Simulation summary

[r2SCAN+U] T′-phase Eu₂CuO₄: distance between the nearest copper and oxygen atoms = 1.95 angstrom, distance between the nearest europium and oxygen atoms = 2.29 angstrom
[r2SCAN] Sc₉Mg₃O₂ [#164]: formation energy from the elements = -0.92 eV atom⁻¹
[r2SCAN+rVV10] ordered Ca₄As₂.₅P₀.₅ [#82]: shear modulus μ = 26.8 GPa, Young's modulus (Y) = 68.5 GPa, ν = 0.28, crystal density = 3.48 g/cm³, bulk modulus −V(∂P/∂V) = 51.1 GPa, Ranganathan–Ostoja-Starzewski anisotropy index = 0.47
[r2SCAN] Ba2Pd5Sb [I4mm], 121Sb Mössbauer spectrum: Sb Mössbauer isomer shift with respect to InSb = 2.21 mm/s, Mössbauer quadrupole coupling of antimony = -0.35 mm/s
[HSE06] BeSiAsP [#9], substitutional Al impurity at the Be site: transition level ε(0/+) measured from the VBM = 1.67 eV, transition level ε(0/+) measured down from the CBM = 0.04 eV
[r2SCAN] CaCu₃Ga₂Ta₂O₁₂ [#201], calculated at 600 K: lattice thermal conductivity (kL) = 3.9 W m-1 K-1, phonon thermal conductivity of the isotopically pure crystal = 3.9 W m-1 K-1, κL at 100 nm grain size = 3.0 W m-1 K-1, thermal diffusivity of the lattice = 1.0 mm²/s, heat capacity at constant volume (Cv) = 3.71 MJ/(m³ K), Cv-weighted anharmonic phonon linewidth as % of frequency = 3.9
[r2SCAN+U shifted to the HSE06 gap] Li6CrO5Br [I-4m2]: static refractive index n(0) = 1.80, optical dielectric constant = 3.25, refractive index at 589 nm = 1.85, direct absorption edge (α = 1 μm⁻¹) = 2.46 eV, calculated excess of the optical onset over the energy gap = 0.13 eV, direct absorption edge (α = 10 μm⁻¹) = 4.15 eV
[r2SCAN] BaSiP₂O₈ [#12], under 6 GPa pressure: volume = 11.7 A^3/atom
[LDA] Mg₃RhAl₃Si₂ [#157], neutral Mg on the Al site, pure-element reservoirs, 54-atom supercell (remark: doubtful: it includes the strain energy of another functional's geometry): defect formation energy = 0.48 eV
[HSE06+D3] SiB6 [Pm-3m] (remark: D3 may have made this false): calculated band gap = 0.52 eV [measured: SiB6 (Pnnm): band gap = 0.5 eV (approximate)]
[r2SCAN+rVV10] Li₆TlLa₃Te₈ [#164]: crystal density = 5.07 g/cm³, formation energy with respect to competing phases = 67 meV/atom, E_coh per atom = 3.82 eV atom⁻¹
[r2SCAN] KNaCuP2O7 [P21/c]: C46 = 1.4 GPa
[vdW-DF2] HfRuIrAl [#216], uniaxial strain ∥ [111]: +2%, transverse dimensions constant: lowest zone-centre optic mode frequency (negative when imaginary) = 141.4 cm^-1
[r2SCAN with spin–orbit coupling] ordered GeTe₀.₂Se₀.₈ [#12]: valence-band spin splitting = 0.00 meV, linear spin-splitting coefficient for holes = 0.00 eV Å, spin splitting ΔCB = 0.00 meV, spin-splitting strength α in the conduction band = 0.00 eV Å
[r2SCAN] double perovskite Ba₂InSbO₆ (110), outermost layer 2 O, subsurface Ba₂InSbO₂: outward relaxation of surface O atoms relative to the slab center = -0.16 angstrom
[r2SCAN] RbK₂AmV₂O₈ [#164]: Nv at 300 K = 1.2e+21 per cm³, energy separation to the next valence band of the same spin = 0.00 eV, energy offset to the valence-band maximum of the other spin channel = 2.27 eV
[r2SCAN] copper indium disulfide (CuInS₂) [#160]: imaginary part of the interband dielectric function at 0.5 eV = 5.8, imaginary part of the interband dielectric function at 0.75 eV = 2.6, imaginary part of the interband dielectric function at 1 eV = 1.9, imaginary part of the interband dielectric function at 1.25 eV = 2.3, imaginary part of the interband dielectric function at 1.5 eV = 2.4, imaginary part of the interband dielectric function at 2 eV = 4.1
[r2SCAN] V₂Mo₂Cr [#63]: C11 = 295 GPa, C12 = 91.4 GPa, C13 = 166 GPa, C22 = 360 GPa, C23 = 103 GPa, C33 = 304 GPa
[PET-OMAD-S (machine-learned potential)] BaPdGeSi2 [I4mm]: lowest zone-centre optic mode frequency (negative when imaginary) = 107.2 cm^-1
[r2SCAN] Ta₃Co [#63] (remark: doubtful: a missing or small moment may come from starting with too little spin, or none): density of states within about 0.2 eV of the Fermi energy = 1.016 states/eV per atom
[r2SCAN] CrRh₅Zn₂ [#139]: imaginary part of the interband dielectric function at 3 eV = 17, imaginary part of the interband dielectric function at 5 eV = 5.5
[r2SCAN+rVV10] C₆H₆F₄N₂O₃ [#4]: energy above the convex hull = 202 meV/atom, E_coh per atom = 4.74 eV atom⁻¹, crystal density = 1.90 g/cm³
[r2SCAN] ordered NiGa₀.₂₅Al₀.₇₅ [#146]: ε1 at 633 nm = 6.5, Im(ε) at 633 nm = 14
[r2SCAN] TaRu₃Si₂ [#123]: unscreened free-carrier plasma energy ħω_p = 5.72 eV, minimum Drude plasma frequency over polarization directions = 3.05 eV, absorptance averaged over the solar spectrum in the opaque limit = 45 %, VLT (10 nm film) = 25 %, hyperbolic window width = 0.27 eV, average imaginary part of the interband relative permittivity (800–2500 nm) = 16